DFT results

Sc6P2TeSe3 (C2/m, monoclinic) was studied in r²SCAN, where its elastic constant (C11) equals 168 GPa, its elastic constant (C12) equals 37.9 GPa, its elastic constant (C13) equals 41.4 GPa, its elastic constant (C22) equals 155 GPa, its elastic constant (C23) equals 61.9 GPa and its elastic constant (C33) equals 146 GPa.